Simulation summary

formula	space group	case	theory	electronic heat capacity coefficient [mJ/(mol K²)]
Sn2VHfS8	P3m1	under biaxial strain of +1% in the (0001) plane	PBEsol+DMFT	62.04
VP4	C2/c	(001) slab, t_film = 5.4 Å	PBEsol+DMFT	12.185
In3Co2Y3	P-62m	-	PBEsol+DMFT	20.144
MoVSi4	C2/m	-	PBEsol+DMFT	5.706
InAg2Ni	I4/mmm	-	PBEsol+DMFT	5.904
AgCu3O4	Fmmm	-	PBEsol+DMFT	82.24
CoNiAs	Pnma	(010) surface, 3.5 Å film	PBEsol+DMFT	41.73
Nb3C2	R-3c	-	PBEsol+DMFT	7.985
ordered Ta3Mo0.5W1.5	Amm2	-	PBEsol+DMFT	10.400
MnMoAs	P-43m	-	PBEsol+DMFT	2.298
Nb2WTiO8	Cmmm	(100) surface, 6.8 Å film	PBEsol+DMFT	22.67
ScIrRh6	Fm-3m	-	PBEsol+DMFT	18.640